DFT (PBEsol) run on Au2CuTa (P4/mmm) finished: unit cell volume = 62.35 Å³, number of atoms in the cell = 4
r2SCAN meta-GGA run on Ni2InGa2 (P-3m1) finished: unit cell volume (Z = 1) = 75.51 Å³, volume per atom = 15.10 Å³
DFT (PBEsol) run on BaO4Sr3 (Cmmm) finished: unit cell volume = 285.6 Å³, number of atoms in the cell = 16, volume per atom = 17.85 Å³
r2SCAN meta-GGA run on Cu2FePd3 (P4/mmm) finished: unit cell volume = 80.70 Å³, number of atoms in the cell = 6
DFT-LDA run on rocksalt HgS finished: unit cell volume (8 atoms) = 157.7 Å³, volume per atom = 19.71 Å³
rVV10 run on SSe2Sn2Te (P3m1) finished: unit cell volume (6 atoms) = 165.7 Å³
r2SCAN meta-GGA run on AlCaSi (I4_1md) finished: unit cell volume (12 atoms) = 263.2 Å³
r2SCAN meta-GGA run on AlGa2Ni4Zr (R-3m) finished: unit cell volume (hexagonal axes, Z = 3) = 316.3 Å³
r2SCAN meta-GGA run on N4NbTa2Ti (I-4m2) finished: unit cell volume = 166.3 Å³, number of formula units Z = 2
PET-MAD-S 1.6+D3(BJ) (machine-learned potential) run on C7H4Br2O (P2_1/m) finished: unit cell volume = 355.7 Å³, number of atoms in the cell = 28
MACE-MPA-0 (machine-learned potential) run on CuF3K (Pm-3m) finished: unit cell volume (5 atoms) = 68.47 Å³
HSE06 hybrid DFT run on Au2BiInSn (C2/m) finished: unit cell volume = 504.9 Å³, number of atoms in the cell = 20